{"formula": "AgAu2TaSe4", "sg": "#111", "case": "H_{i} defect", "xc": "the study of a defect (r2SCAN+rVV10, against HSE06's band edges)", "energy of formation of the defect with the Fermi energy at the gap centre, in the growth limit that favours it [eV]": 1.41}
{"formula": "HgCdSeS", "sg": "#160", "case": "Al_{i} defect", "xc": "the study of a defect (r2SCAN, against HSE06's band edges)", "energy of formation of the defect with the Fermi energy at the gap centre, in the growth limit that favours it [eV]": 0.53, "ΔE_f of the interstitial (E_F at mid-gap, μ of the pure element) [eV]": -1.81}
{"formula": "Li5Ag4AuSc6In4O20", "sg": "#12", "case": "Cd_{In} defect", "xc": "the study of a defect (r2SCAN, against HSE06's band edges)", "energy of formation of the defect with the Fermi energy at the gap centre, in the growth limit that favours it [eV]": -0.36}
{"formula": "Ge2B2O5", "sg": "#15", "case": "N_{O} defect", "xc": "the study of a defect (r2SCAN+rVV10, against HSE06's band edges, with one trapped carrier's self-interaction removed)", "energy of formation of the defect with the Fermi energy at the gap centre, in the growth limit that favours it [eV]": 1.30}